Calculated properties

When monoclinic LaO2 [C2/m, monoclinic] is calculated with HSE12, the wavenumber of the lowest-lying optical phonon at the Brillouin zone centre (negative if imaginary) is 103.8 cm-1.
We ran r2SCAN+U on triclinic Cu5Cr2O10 [P-1, triclinic] and found that its bulk elastic modulus is 69 GPa.
When hexagonal ZrZnGa [P-6m2, hexagonal] is calculated with DFT-r2SCAN, the λ_dip (reflectance) is 430 nm and the reflectance at the dip is 43 %.
We ran r2SCAN+rVV10 on triclinic RbPuGeS4 [P-1, triclinic] and found that its NV (300 K) is 8.1e+20 per cm³, its separation of the two highest valence bands in the VBM spin channel is 0.03 eV and its depth of the opposite-spin valence-band top below the VBM is 0.98 eV.
When substitutional Cl on the O site (Cl_{O}) in triclinic HfZr3O8 [P1, triclinic] (1a site at (0.34, 0.36, 0.4)) is calculated with r2SCAN with HSE06 band edges, the free-to-bound emission linewidth at 300 K (hole capture in charge state 0) is 0.55 eV.
When monoclinic CaBi4O9 [P2/c, monoclinic] is calculated with strained cells' stresses (r2SCAN), the longitudinal elastic modulus (AMSET input) is 138 GPa.
When Sc11Ga20TcO48 [F222] (no spin) is calculated with DFT-r2SCAN, the formation energy per atom is -2.60 eV per atom.
We ran DFT-r2SCAN on BaPdAl2 [Cmcm] and found that its free-carrier plasma energy without interband screening is 3.88 eV, its lowest bare plasma energy over all polarisations is 2.86 eV, its energy of the lowest plasmon mode is 10.90 eV, its quasi-static Q_LSPR (−ε1/ε2) at 633 nm is 0.28, its fraction of incident sunlight absorbed by an opaque specimen is 44 % and its luminous transmittance of a 10 nm thick film is 45 %.
We ran DFT-r2SCAN on trigonal PbBAsO5 [P31, trigonal] (300 K) and found that its cutoff frequency for 90% of the phonon heat transport is 641 cm-1.
We ran DFT-r2SCAN on tetragonal Sr2MgAg2 [P4/mbm, tetragonal] and found that its dNN(Ag–Ag) is 2.85 Å, its closest Mg–Ag contact distance is 3.22 Å and its closest Sr–Ag contact distance is 3.22 Å.
When orthorhombic La4PdSn3 [Pmm2, orthorhombic] is calculated with DFT-r2SCAN, the ρλ product along the least favorable axis is 105 ×10⁻¹⁶ Ω m² and the spin polarization of the current is 8 %.
When a neutral vacancy on the La sublattice (V_{La}) in rhombohedral LaNiAl4Ge2 [R-3m, rhombohedral] (relative to the pure elements, supercell of 32 atoms) is calculated with DFT-PBEsol, the formation energy is 4.05 eV.